Calculated properties

(H2O2)(Cl2)2 (P2_1) by r²SCAN+D3 → magnetic moment per atom 0.00 μB per atom
Cs2Ag2F9 (C2/m) by r²SCAN+rVV10 (remark: the magnetic order is undecided) → magnetic moment per atom 0.08 μB per atom
CaOs2B2 (I4/mmm) by PBE → magnetic moment per atom 0.00 μB per atom
ScNi2H6 (P6/mmm) by r2SCAN → magnetic moment per atom 0.00 μB per atom
FeNi5 (P6_322) by r2SCAN → magnetic moment per atom 1.08 μB per atom
Fe4Co (Fmmm) by RPBE → magnetic moment per atom 2.25 μB per atom
CsRbPtCd (F-43m) by r2SCAN → magnetic moment per atom 0.00 μB per atom
Y2CF2 (P-3m1) by r²SCAN+D4 → magnetic moment per atom 0.00 μB per atom
HfF4 (C2/m) by r²SCAN+rVV10 → magnetic moment per atom 0.00 μB per atom
Ca2BeSi2O7 (P-421m) by r2SCAN → magnetic moment per atom 0.00 μB per atom
K2HfS3 (Fddd) by r2SCAN → magnetic moment per atom 0.00 μB per atom
Ti10Co3Sb3 (P-62m) by PBE → magnetic moment per atom 0.00 μB per atom
RbMoTeF5 (P-1) by r²SCAN+U → magnetic moment per atom 0.00 μB per atom
FeF3 (P63/mmc) by r²SCAN+U → magnetic moment per atom 0.00 μB per atom
ZrPtSn (F-43m) by PBE → magnetic moment per atom 0.00 μB per atom
NaH2BCO5 (P21) by r²SCAN+rVV10 → magnetic moment per atom 0.00 μB per atom
KCdI3 (Cmcm) by vdW-DF3-opt2 → magnetic moment per atom 0.00 μB per atom
Nd2Cd4Sb2As3 (R-3m) by r2SCAN (remark: 4f moments left out) → magnetic moment per atom 0.00 μB per atom
MgTl3 (Pm-3m) by r2SCAN → magnetic moment per atom 0.00 μB per atom
TlBiSb (P6_3/mmc) by r²SCAN+rVV10 → magnetic moment per atom 0.00 μB per atom
CaB4O7 (C2) by r2SCAN → magnetic moment per atom 0.00 μB per atom
TlCd8Rh15O32 (R-3m) by r2SCAN → magnetic moment per atom 0.00 μB per atom
PdTe5 (P-3m1) by PBEsol → magnetic moment per atom 0.00 μB per atom
MgHfO3 (R3c) by LDA → magnetic moment per atom 0.00 μB per atom
Sb2O2(CO3) (Fdd2) by r2SCAN → magnetic moment per atom 0.00 μB per atom
MnFeSbO6 (P42nm) by r²SCAN+rVV10 → magnetic moment per atom 0.00 μB per atom
Tl2GeTeO6 (R3) by r2SCAN → magnetic moment per atom 0.00 μB per atom
ThReAl (Imma) by r²SCAN+rVV10 → magnetic moment per atom 0.00 μB per atom
Rb2Ca2Si3O9 (Pc) by r2SCAN → magnetic moment per atom 0.00 μB per atom
K2TaO3F (I4mm) by r2SCAN → magnetic moment per atom 0.00 μB per atom
NaHgAs (Cmcm) by r²SCAN+rVV10 → magnetic moment per atom 0.00 μB per atom
Th2N2Se (P-3m1) by HSE06 → magnetic moment per atom 0.00 μB per atom